DFT results

| Formula | Symmetry | Case | Theory | Remark | Calculated band gap [eV] | lab value |
|---|---|---|---|---|---|---|
| Mn3B4 | Immm, orthorhombic | - | DFT-r2SCAN | - | 0.00 | band gap = 0 eV (metallic, no gap) |
| LaNi2PC | Cmcm, orthorhombic | - | AM05 | - | 0.00 | - |
| K3Cr2P3S12 | P21/c, monoclinic | - | vdW-DF3-opt2 | it relaxed far from the starting structure | 1.47 | - |
| Hf3TiRh4 | P4/mmm | - | DFT-r2SCAN | - | 0.00 | - |
| zincblende cadmium sulfide | F-43m, cubic | - | DFT-HSE06 | - | 2.13 | band gap = 2.42 eV (sphalerite, 298 K) |
| Ni6RhZn2 | C2/m, monoclinic | - | DFT-r2SCAN | - | 0.00 | - |
| VPt2Al3 | P4/mmm, tetragonal | - | DFT-r2SCAN | - | 0.00 | - |
| FrRuCl2F4 | P-1 | - | DFT-HSE06 | not the ground state | 2.45 | - |
| La7YO12 | Pm | at 3 GPa | DFT-HSE06 | - | 3.69 | - |
| Au5Ag | P-62m | - | DFT-PBEsol | - | 0.00 | - |
| Au4In | P21/c, monoclinic | - | DFT-r2SCAN | - | 0.00 | - |
| HfSiO4 | I41/amd | +1% biaxial strain in the (001) plane | DFT-r2SCAN | - | 5.90 | unstrained HfSiO4 (amorphous): band gap = 6.0 eV |